tetragonal Gd2Ti2O5Te2 (I4/mmm, No. 139)
functional: HSE06 hybrid DFT
calculated band-gap energy: 0.3 eV

orthorhombic Cd2UTcO8 (Cmmm, No. 65)
functional: r2SCAN meta-GGA
E_above_hull: 51 meV/atom
cohesive energy: 5.07 eV/atom
ρ: 7.15 g/cm3
DFT+SOC formation energy: -2.036 eV/atom

tetragonal Ba8SiO6 (I4/mmm, No. 139)
functional: r2SCAN meta-GGA
mean atomic volume: 25 Å3/atom

tetragonal Fe4Co3 (I4/mmm, No. 139)
functional: r2SCAN meta-GGA
calculated band-gap energy: 0.0 eV

hexagonal Zn2Mo3O8 (P63mc, No. 186)
functional: strained cells' levels (r2SCAN, without spin-orbit coupling)
electron deformation potential: 0.8 eV

orthorhombic KNiPO4·H2O (Pmn21, No. 31), (100) slab, outermost layer O, subsurface H, from the bulk band edges
functional: r2SCAN+U
surface electron affinity (EA): 2.1 eV

BaRh2Ge4S6 (Pbca), N on S's site, site 8c at 0.01 0.11 0.96, in the growth that favours it most
functional: r2SCAN with HSE06 band edges
remark: further charges may be stable
E_form at the VBM (q = +1): 2.88 eV
E_form at the VBM (q = 0): 2.66 eV
E_form at the VBM (q = -1): 2.84 eV

monoclinic Na3Cd2AsO6 (C2/m, No. 12), H_i center, growth conditions giving the lowest defect formation energy
functional: r2SCAN with HSE06 band edges
remark: further charges may be stable
defect formation energy at mid-gap: 0.40 eV

monoclinic Cs2NbF7 (C2/c, No. 15)
functional: r2SCAN meta-GGA
mean atomic volume: 19 Å3/atom

P63/mmc Co(0001) on P63/mmc Ti(0001)
functional: r2SCAN+rVV10
minimum atom–atom distance between film and substrate: 2.34 Å

C2/m Al2O3(100) on a R3m BaTiO3(11-20) substrate
functional: r2SCAN+rVV10 with HSE06 band edges
valence-band offset (Al2O3 minus BaTiO3): 0.569 eV
conduction-band offset (Al2O3 minus BaTiO3): 3.54 eV

trigonal BaMgPd2O6 (P-31m, No. 162), temperature: 300
functional: Boltzmann equation in the hybrid HSE06
orientationally averaged κ_ph at T = 300 K from the BTE with HSE06 force constants: 10.57 W m-1 K-1
smallest principal value of the lattice thermal conductivity tensor at 300 K (HSE06): 2.46 W m-1 K-1
lattice thermal conductivity anisotropy κ_max/κ_min at 300 K (HSE06): 6
mean relative phonon linewidth at 300 K (HSE06): 1.0 %
coherence (tunnelling) conductivity normalised to total κ_L at 300 K (HSE06 + BTE): 1.99 %